r²SCAN+D3(BJ) gives HfSe3TeZr [No. 156] a unit cell volume of 160.2 Å³ and a number of formula units Z of 1. MACE-MPA-0 (machine-learned potential) gives nitratine (nitrate of soda) [No. 167] a unit cell volume (hexagonal axes) of 398.6 Å³ and a number of formula units Z of 6. DFT-r2SCAN predicts that HfScSi2 [No. 38] has a unit cell volume of 139.0 Å³ and a number of formula units Z of 2. DFT-r2SCAN gives CeNp3O8 [Cmmm] a unit cell volume of 320.2 Å³ and a number of atoms in the cell of 24. DFT-PBEsol predicts that Sr2CdAu [Amm2] has a unit cell volume (8 atoms) of 247.6 Å³. r²SCAN+U+rVV10 gives Fe6O8(OH)2·H2O [No. 5] a unit cell volume of 759.4 Å³ and a number of atoms in the cell of 84. PET-OMat-S (machine-learned potential) predicts that Cd3Mg2Sc2Zn [No. 115] has a unit cell volume of 164.5 Å³ and a number of atoms in the cell of 8. DFT-HSE06 gives RbKTa2Te2O12 [C2221] a unit cell volume (72 atoms) of 1081 Å³. MACE-MPA-0 (machine-learned potential) predicts that GeO4Si [No. 5] has a unit cell volume (24 atoms) of 397.1 Å³. PET-OMAD-S (machine-learned potential) gives AlLiS4Si [No. 82] a unit cell volume (Z = 2) of 292.7 Å³. optB86b-vdW gives AgIn2Ni3 [No. 187] a unit cell volume (Z = 1) of 100.4 Å³. r²SCAN+rVV10 predicts that Ga2O7Ru [No. 14] has a unit cell volume (Z = 8) of 876.8 Å³. PET-OMat-S (machine-learned potential) gives tungsten monocarbide (WC) [No. 216] a unit cell volume (Z = 4) of 103.9 Å³. DFT-PBEsol predicts that BiPr5Pt2 [No. 140] has a unit cell volume of 903.0 Å³, a number of atoms in the cell of 32 and a volume per atom of 28.22 Å³. PET-OMat-S (machine-learned potential) predicts that GaIn3N5Sc [No. 160] has a unit cell volume (hexagonal axes, 30 atoms) of 448.2 Å³. AM05 predicts that Ba2SrNBi [P4/mmm] has a unit cell volume of 157.7 Å³ and a number of formula units Z of 1.